Computed values

DFT-r2SCAN run on TaNb2W2 (Cmcm, orthorhombic) finished: unit cell volume = 340.6 Å³, number of formula units Z = 4
DFT-r2SCAN run on CrAu2 (C2/m, monoclinic) finished: unit cell volume (6 atoms) = 100.4 Å³
PET-OMAD-S (machine-learned potential) run on Ga3NP2 (P3m1, trigonal) finished: unit cell volume (6 atoms) = 102.2 Å³
SevenNet-l3i5 (machine-learned potential) run on PtNi3Si4 (Pm) finished: unit cell volume = 103.5 Å³, number of formula units Z = 1, volume per atom = 12.94 Å³